First-principles data

Formula	Functional	Remark	Result
rhombohedral MoB2(10-14)/trigonal Ni2In3(0001) interface	r2SCAN+rVV10	-	separation work 2.16 J/m²; minimum distance across the interface d_min 2.08 Å; contact potential difference (CPD) 0.60 eV
orthorhombic Sr2Ge(001)/trigonal Nd2O2Se(01-11) interface	r2SCAN+rVV10	-	separation work 0.67 J/m²; minimum distance across the interface d_min 2.40 Å; dipole-induced potential shift at the interface -0.53 eV
tetragonal AlGaAs2(100) [zincblende (110)]/orthorhombic MgB7(010) interface	r2SCAN+rVV10	-	separation work 2.55 J/m²; minimum distance across the interface d_min 2.12 Å; dipole-induced potential shift at the interface 0.53 eV
Fm-3m Al(111) on P21/c As2Se3(010)	r2SCAN+rVV10	this method failed a lab check: work of separation	separation work 0.48 J/m²